DFT results

At the r2SCAN + spin-orbit coupling level, electrons in the conduction band of rhombohedral BiSbTe2S (R3m, no. 160) (remark: The undoped crystal's own electrons and holes change the coefficient by 10 μV/K or more up to 10¹⁸ per cm³ at 300 K, up to 10¹⁹ at 600 K and up to 10¹⁹ at 900 K, and the second set's often at heavier doping and lower temperature too. Those values hang on the gap, and on giving electrons and holes the same relaxation time. r2SCAN usually makes a gap too narrow. HSE06 gives these bands a gap of 0.05 eV) shows a Seebeck coefficient α for a doping density of 1e+19/cm³ at 300 K of -98 uV/K and a Seebeck coefficient α for a doping density of 1e+20/cm³ at 300 K of -47 uV/K.
According to r2SCAN + spin-orbit coupling, electrons in the conduction band of orthorhombic La3NS3 (Pnma, no. 62) has a Seebeck coefficient α for a doping density of 1e+18/cm³ at 300 K of -435 uV/K, a Seebeck coefficient α for a doping density of 1e+19/cm³ at 300 K of -242 uV/K and a Seebeck coefficient α for a doping density of 1e+20/cm³ at 300 K of -90 uV/K.
According to HSE06 + spin-orbit coupling, electrons in the conduction band of orthorhombic Ba4InNbO8 (Cmmm, no. 65) has a Seebeck coefficient α for a doping density of 1e+18/cm³ at 300 K of -526 uV/K, a Seebeck coefficient α for a doping density of 1e+19/cm³ at 300 K of -330 uV/K, a Seebeck coefficient α for a doping density of 1e+20/cm³ at 300 K of -151 uV/K and a Seebeck coefficient α for a doping density of 1e+21/cm³ at 300 K of -65 uV/K.
According to HSE06 + spin-orbit coupling, electrons in the conduction band of tetragonal Ag2MgSnS4 (I-4, no. 82) has a Seebeck coefficient α for a doping density of 1e+18/cm³ at 300 K of -303 uV/K, a Seebeck coefficient α for a doping density of 1e+19/cm³ at 300 K of -128 uV/K and a Seebeck coefficient α for a doping density of 1e+20/cm³ at 300 K of -35 uV/K.
According to r2SCAN + spin-orbit coupling, electrons in TaMnFeGe (F-43m) (remark: The undoped crystal's own electrons and holes change the coefficient by 10 μV/K or more up to 10¹⁹ per cm³ at 600 K and up to 10²⁰ at 900 K, and the second set's often at heavier doping and lower temperature too. Those values, of which some even have their sign reversed, hang on the gap, and on giving electrons and holes the same relaxation time. HSE06 gives these bands a gap of 1.21 eV) has a Seebeck coefficient α for a doping density of 1e+18/cm³ at 300 K of -505 uV/K, a Seebeck coefficient α for a doping density of 1e+19/cm³ at 300 K of -311 uV/K, a Seebeck coefficient α for a doping density of 1e+20/cm³ at 300 K of -153 uV/K and a Seebeck coefficient α for a doping density of 1e+21/cm³ at 300 K of -109 uV/K.
At the r2SCAN + spin-orbit coupling level, electrons in the conduction band of tetragonal Ti2Pt2InSb (I-42d, no. 122) (remark: The undoped crystal's own electrons and holes change the coefficient by 10 μV/K or more up to 10¹⁸ per cm³ at 600 K and up to 10¹⁹ at 900 K, and the second set's often at heavier doping and lower temperature too. Those values, of which some even have their sign reversed, hang on the gap, and on giving electrons and holes the same relaxation time) shows a Seebeck coefficient α for a doping density of 1e+18/cm³ at 300 K of -610 uV/K, a Seebeck coefficient α for a doping density of 1e+19/cm³ at 300 K of -415 uV/K, a Seebeck coefficient α for a doping density of 1e+20/cm³ at 300 K of -240 uV/K and a Seebeck coefficient α for a doping density of 1e+21/cm³ at 300 K of -108 uV/K.
According to HSE06 + spin-orbit coupling, holes in As2TeSe2 (R-3m) has a Seebeck coefficient α for a doping density of 1e+18/cm³ at 300 K of 514 uV/K, a Seebeck coefficient α for a doping density of 1e+19/cm³ at 300 K of 319 uV/K, a Seebeck coefficient α for a doping density of 1e+20/cm³ at 300 K of 149 uV/K and a Seebeck coefficient α for a doping density of 1e+21/cm³ at 300 K of 54 uV/K.
At the r2SCAN + spin-orbit coupling level, holes in Mg2InPN4 (Pmn21) shows a Seebeck coefficient α for a doping density of 1e+18/cm³ at 300 K of 670 uV/K, a Seebeck coefficient α for a doping density of 1e+19/cm³ at 300 K of 471 uV/K, a Seebeck coefficient α for a doping density of 1e+20/cm³ at 300 K of 275 uV/K and a Seebeck coefficient α for a doping density of 1e+21/cm³ at 300 K of 92 uV/K.
According to r2SCAN + spin-orbit coupling, electrons in the conduction band of cubic VRuAs (F-43m, no. 216) (remark: The undoped crystal's own electrons and holes change the coefficient by 10 μV/K or more up to 10¹⁹ per cm³ at 600 K and up to 10²⁰ at 900 K, and the second set's often at heavier doping and lower temperature too. Those values hang on the gap, and on giving electrons and holes the same relaxation time. r2SCAN usually makes a gap too narrow. HSE06 gives these bands a gap of 1.08 eV) has a Seebeck coefficient α for a doping density of 1e+18/cm³ at 300 K of -502 uV/K, a Seebeck coefficient α for a doping density of 1e+19/cm³ at 300 K of -307 uV/K, a Seebeck coefficient α for a doping density of 1e+20/cm³ at 300 K of -133 uV/K and a Seebeck coefficient α for a doping density of 1e+21/cm³ at 300 K of -77 uV/K.
According to HSE06 + spin-orbit coupling, electrons in the conduction band of monoclinic Sn3Se2S2 (C2/m, no. 12) has a Seebeck coefficient α for a doping density of 1e+18/cm³ at 300 K of -420 uV/K, a Seebeck coefficient α for a doping density of 1e+19/cm³ at 300 K of -226 uV/K, a Seebeck coefficient α for a doping density of 1e+20/cm³ at 300 K of -69 uV/K and a Seebeck coefficient α for a doping density of 1e+21/cm³ at 300 K of -40 uV/K.
According to r2SCAN + spin-orbit coupling, electrons in the conduction band of hexagonal LuScO3 (P6_3/mmc, no. 194) has a Seebeck coefficient α for a doping density of 1e+18/cm³ at 300 K of -629 uV/K, a Seebeck coefficient α for a doping density of 1e+19/cm³ at 300 K of -430 uV/K, a Seebeck coefficient α for a doping density of 1e+20/cm³ at 300 K of -233 uV/K and a Seebeck coefficient α for a doping density of 1e+21/cm³ at 300 K of -58 uV/K.
At the r2SCAN + spin-orbit coupling level, holes in the valence band of tetragonal CuZn2AlSe4 (I-42m, no. 121) shows a Seebeck coefficient α for a doping density of 1e+18/cm³ at 300 K of 514 uV/K, a Seebeck coefficient α for a doping density of 1e+19/cm³ at 300 K of 324 uV/K, a Seebeck coefficient α for a doping density of 1e+20/cm³ at 300 K of 174 uV/K and a Seebeck coefficient α for a doping density of 1e+21/cm³ at 300 K of 86 uV/K.
According to r2SCAN + spin-orbit coupling, holes in the valence band of rhombohedral CdAlBiTe (R3m, no. 160) (remark: The undoped crystal's own electrons and holes change the coefficient by 10 μV/K or more up to 10¹⁸ per cm³ at 300 K, up to 10¹⁹ at 600 K and up to 10¹⁹ at 900 K, and the second set's often at heavier doping and lower temperature too. Those values, of which some even have their sign reversed, hang on the gap, and on giving electrons and holes the same relaxation time. r2SCAN can close a real gap. HSE06 gives these bands a gap of 0.08 eV) has a Seebeck coefficient α for a doping density of 1e+18/cm³ at 300 K of 140 uV/K, a Seebeck coefficient α for a doping density of 1e+19/cm³ at 300 K of 100 uV/K and a Seebeck coefficient α for a doping density of 1e+20/cm³ at 300 K of 60 uV/K.
At the r2SCAN + spin-orbit coupling level, holes in the valence band of orthorhombic Sn(PO4)F (Pnma, no. 62) shows a Seebeck coefficient α for a doping density of 1e+18/cm³ at 300 K of 760 uV/K, a Seebeck coefficient α for a doping density of 1e+19/cm³ at 300 K of 562 uV/K, a Seebeck coefficient α for a doping density of 1e+20/cm³ at 300 K of 363 uV/K and a Seebeck coefficient α for a doping density of 1e+21/cm³ at 300 K of 164 uV/K.
At the r2SCAN + spin-orbit coupling level, holes in Sc2(CN2)3 (R-3c) shows a Seebeck coefficient α for a doping density of 1e+18/cm³ at 300 K of 788 uV/K, a Seebeck coefficient α for a doping density of 1e+19/cm³ at 300 K of 590 uV/K, a Seebeck coefficient α for a doping density of 1e+20/cm³ at 300 K of 391 uV/K and a Seebeck coefficient α for a doping density of 1e+21/cm³ at 300 K of 196 uV/K.
At the HSE06 + spin-orbit coupling level, holes in Li5AlS4 (P21/m) shows a Seebeck coefficient α for a doping density of 1e+18/cm³ at 300 K of 547 uV/K, a Seebeck coefficient α for a doping density of 1e+19/cm³ at 300 K of 349 uV/K, a Seebeck coefficient α for a doping density of 1e+20/cm³ at 300 K of 162 uV/K and a Seebeck coefficient α for a doping density of 1e+21/cm³ at 300 K of 45 uV/K.
At the HSE06 + spin-orbit coupling level, electrons in the conduction band of orthorhombic Zn3O(SO4)2 (Cmcm, no. 63) shows a Seebeck coefficient α for a doping density of 1e+18/cm³ at 300 K of -392 uV/K, a Seebeck coefficient α for a doping density of 1e+19/cm³ at 300 K of -202 uV/K and a Seebeck coefficient α for a doping density of 1e+20/cm³ at 300 K of -63 uV/K.
At the HSE06 + spin-orbit coupling level, electrons in the conduction band of orthorhombic BaMgF4 (Cmcm, no. 63) shows a Seebeck coefficient α for a doping density of 1e+18/cm³ at 300 K of -406 uV/K, a Seebeck coefficient α for a doping density of 1e+19/cm³ at 300 K of -215 uV/K and a Seebeck coefficient α for a doping density of 1e+20/cm³ at 300 K of -69 uV/K.
At the hybrid DFT (HSE06) level, electrons in the conduction band of beta-YF3-type SmF3 shows a Seebeck coefficient α for a doping density of 1e+18/cm³ at 300 K of -645 uV/K, a Seebeck coefficient α for a doping density of 1e+19/cm³ at 300 K of -449 uV/K, a Seebeck coefficient α for a doping density of 1e+20/cm³ at 300 K of -271 uV/K and a Seebeck coefficient α for a doping density of 1e+21/cm³ at 300 K of -114 uV/K.
According to HSE06 + spin-orbit coupling, holes in the valence band of D024 HfPd3 (P6_3/mmc, no. 194) has a Seebeck coefficient α for a doping density of 1e+18/cm³ at 300 K of 1 uV/K, a Seebeck coefficient α for a doping density of 1e+19/cm³ at 300 K of 1 uV/K, a Seebeck coefficient α for a doping density of 1e+20/cm³ at 300 K of 1 uV/K and a Seebeck coefficient α for a doping density of 1e+21/cm³ at 300 K of 2 uV/K.
According to r2SCAN + spin-orbit coupling, holes in SrSc2O4 (Fd-3m) has a Seebeck coefficient α for a doping density of 1e+18/cm³ at 300 K of 728 uV/K, a Seebeck coefficient α for a doping density of 1e+19/cm³ at 300 K of 530 uV/K, a Seebeck coefficient α for a doping density of 1e+20/cm³ at 300 K of 334 uV/K and a Seebeck coefficient α for a doping density of 1e+21/cm³ at 300 K of 154 uV/K.
At the HSE06 + spin-orbit coupling level, electrons in the conduction band of orthorhombic SnWO4 shows a Seebeck coefficient α for a doping density of 1e+18/cm³ at 300 K of -609 uV/K, a Seebeck coefficient α for a doping density of 1e+19/cm³ at 300 K of -411 uV/K, a Seebeck coefficient α for a doping density of 1e+20/cm³ at 300 K of -215 uV/K and a Seebeck coefficient α for a doping density of 1e+21/cm³ at 300 K of -60 uV/K.
According to r2SCAN + spin-orbit coupling, electrons in the conduction band of tetragonal BaYSe2F (P4/mmm, no. 123) has a Seebeck coefficient α for a doping density of 1e+18/cm³ at 300 K of -396 uV/K, a Seebeck coefficient α for a doping density of 1e+19/cm³ at 300 K of -206 uV/K and a Seebeck coefficient α for a doping density of 1e+20/cm³ at 300 K of -66 uV/K.
According to r2SCAN + spin-orbit coupling, electrons in the conduction band of orthorhombic NaYGeO4 (Pnma, no. 62) has a Seebeck coefficient α for a doping density of 1e+18/cm³ at 300 K of -392 uV/K, a Seebeck coefficient α for a doping density of 1e+19/cm³ at 300 K of -203 uV/K and a Seebeck coefficient α for a doping density of 1e+20/cm³ at 300 K of -63 uV/K.